First-principles data

formula	space group	functional	remark	result
tetragonal barium peroxide	-	r2SCAN+U+rVV10	-	net magnetic moment 0.00 μB/formula unit
half-Heusler RhHfSb	-	PBE	-	net magnetic moment 0.00 μB/formula unit
AlSiTe	R-3m	r2SCAN+D4	-	total spin moment 0.00 μB/formula unit
ThSi2N4	Pnma	r2SCAN	-	total moment μ_tot 0.00 μB per formula unit
In3TiCu2O6	C2/m	EV93	doubtful; another spin order may be lower	magnetic moment 0.69 μB/formula unit
Tm4S3	Pm-3m	r2SCAN	4f moments left out	total moment μ_tot 0.00 μB per formula unit
BaTiO3 (BTO)	C2221	r2SCAN	-	magnetic moment 0.00 μB per formula unit
CrI2	Cmc21	HSE06	other calculations of this phase find no net moment	net moment per formula unit 4.00 μB
AlNi3Sc3	Cmcm	r2SCAN	-	net magnetic moment 0.00 μB per formula unit
Be3HgO4	Pna21	r2SCAN+rVV10	-	magnetic moment per formula unit 0.00 μB
CdGaAsO	P63	r2SCAN+rVV10	-	magnetic moment per formula unit 0.00 μB
C10H14CoN8O2	P-1	r2SCAN+rVV10	-	magnetic moment 0.00 μB per formula unit
AlFe5Si4	P4/mmm	r2SCAN	-	magnetic moment 0.00 μB per formula unit
Al2Mn5B2	Cmce	r2SCAN	-	total moment μ_tot 0.00 μB per formula unit
PtFe2	Fd-3m	PBEsol	-	net magnetic moment 4.97 μB/formula unit
Na2CrUS4	P2/m	r2SCAN	-	magnetic moment per formula unit 6.0 μB
BiLiGe3Te5	R3m	r2SCAN+D4	-	total spin moment 0.00 μB/formula unit
Ga2PdSe4	Fd-3m	r2SCAN+rVV10	-	magnetic moment per formula unit 0.00 μB
Sn2Co2LaB	P4/mmm	PBEsol	doubtful: it relaxed to a cell whose proportions differ from the given one's by over 8%; another spin order may be lower	total moment μ_tot 1.30 μB per formula unit
Pd2Ni2Pt4Zn	Imm2	r2SCAN+rVV10	another spin order may be lower	total spin moment 2.90 μB per formula unit
PtBiTe	Pmn21	r2SCAN+rVV10	-	total magnetic moment per formula unit 0.00 μB
CaHf(BO3)2	P63/m	r2SCAN	-	magnetic moment per formula unit 0.00 μB
WZn3N4	Pnma	HSE06	-	net magnetic moment 0.00 μB/formula unit
Cu3Ni2	Immm	AM05	-	total spin moment per formula unit 0.15 μB